- Cu3 Ti1 Zn9 (C2/m, no. 12): r²SCAN energy above hull 33 meV/atom, cohesive energy 2.40 eV/atom, states at Fermi level 0.35 per eV per atom, unenhanced Sommerfeld coefficient 10.7 mJ/(mol K²), density 7.72 g/cm³